LDA predicts that WMoO6 (Imma) (+3.6% uniaxial strain along [001]) has a maximum distance from W to its first-shell neighbors of 1.887 Å and an average transverse strain of -0.593 %.